Calculated properties

crystal & space group & functional & anisotropic Eliashberg T$_c$ (r2SCAN) [K] \\
\hline
OsTbB$_2$ & Pnma & anisotropic Eliashberg theory in r2SCAN & 3.8 \\